lithium beryllium silicate (Li₂BeSiO₄) [C222₁, #20] by DFT-r2SCAN -> distance to the next valence band 0.53 eV
sodium thulium bismuth selenide (Na₃TmBi₂Se₆) [C2/m, #12] by r²SCAN+rVV10 -> distance to the next valence band 0.52 eV
K4HCl3 [Cmmm] by r²SCAN+rVV10 -> distance to the next valence band 2.04 eV
Rb₂AsF₅ [Cmcm, #63] by DFT-r2SCAN -> distance to the next valence band 0.00 eV
calcium indium hafnium oxide (CaIn₂HfO₆) [R3, #146] by DFT-r2SCAN -> distance to the next valence band 0.00 eV
Li2MgSiO4 [P21/c] by DFT-r2SCAN -> distance to the next valence band 0.00 eV
Ca3Sc2Ge3O12 [Ia-3d] by DFT-r2SCAN -> distance to the next valence band 0.00 eV
Cs₃Ca₂I₂Br₅ [I4/mmm, #139] by r²SCAN+rVV10 -> distance to the next valence band 0.00 eV
potassium silver mercury bromide (KAgHgBr₆) [P1, #1] by r²SCAN+rVV10 -> distance to the next valence band 0.06 eV
cesium tetrabromogallate (CsGaBr₄) [Pnma, #62] by r²SCAN+rVV10 -> distance to the next valence band 0.00 eV
C₈H₄O₆U [C2/c, #15] by r²SCAN+rVV10 -> distance to the next valence band 0.00 eV
C₂H₈Br₃CdN [P2₁/c, #14] by r²SCAN+rVV10 -> distance to the next valence band 0.00 eV